Within r2SCAN+rVV10, In23MoAs8Te24 (Cm) is found to have a cell volume of 3703 Å³, a number of atoms in the cell of 112 and a volume per atom of 33.06 Å³. Within MACE-MPA-0 (machine-learned potential), ScLuIn2O6 (P-3m1) is found to have a cell volume of 136.7 Å³ and a number of atoms in the cell of 10.